compound & space group & theory & result \\
\hline
CdReO$_{4}$Br & C2/m, #12 & r2SCAN & avg. Bader vol. (Cd) 15.9 Å^3; avg. Bader vol. (Re) 12.3 Å^3; avg. Bader vol. (O) 18.0 Å^3; avg. Bader vol. (Br) 39.1 Å^3 \\
CsNS$_{2}$O$_{4}$F$_{2}$ & P2$_{1}$/c, #14 & r2SCAN & avg. Bader vol. (Cs) 37.6 Å^3; avg. Bader vol. (N) 16.7 Å^3; avg. Bader vol. (S) 4.1 Å^3; avg. Bader vol. (O) 18.9 Å^3; avg. Bader vol. (F) 16.1 Å^3 \\
Ba3VO6 & Cmc21 & r2SCAN & avg. Bader vol. (Ba) 26.0 Å^3; avg. Bader vol. (V) 7.8 Å^3; avg. Bader vol. (O) 18.7 Å^3 \\
CsAs$_{4}$O$_{6}$Br & P6/mmm, #191 & r2SCAN+rVV10 & avg. Bader vol. (Cs) 35.0 Å^3; avg. Bader vol. (As) 15.7 Å^3; avg. Bader vol. (O) 15.4 Å^3; avg. Bader vol. (Br) 36.1 Å^3 \\